DFT results

Task: estimate the r2SCAN+rVV10 result for AgCu8Hg4Se8Si3Te8 (C2).
Answer: unit-cell volume (Z = 2) 1601 Å³

Task: estimate the DFT (r2SCAN) result for tistarite (O3Ti2).
Answer: volume of the unit cell (hexagonal axes, Z = 6) 309.3 Å³

Q: What does DFT (r2SCAN) give for LaZnPO (R-3m)?
A: The cell volume V (hexagonal axes) is 443.6 Å³ and the number of atoms in the cell is 24.

Task: estimate the Stillinger-Weber (force field) result for CdSe3TeZn3 (Pm).
Answer: cell volume V (8 atoms) 203.0 Å³ and volume per atom 25.38 Å³

Task: estimate the r2SCAN+rVV10 result for CdK4O3 (Imm2).
Answer: unit cell volume 324.0 Å³ and number of formula units Z 2

Q: What does DFT (r2SCAN) give for F3Ga (Pm-3m)?
A: The unit cell volume (Z = 1) is 53.16 Å³.

Q: What does DFT (PBEsol) give for AlBiCd2O6 (R3)?
A: The volume of the unit cell (hexagonal axes) is 371.7 Å³ and the number of formula units Z is 3.

Task: estimate the GFN1-xTB (tight binding) result for wurtzite CuI.
Answer: volume of the conventional unit cell (4 atoms) 118.9 Å³ and volume per atom 29.72 Å³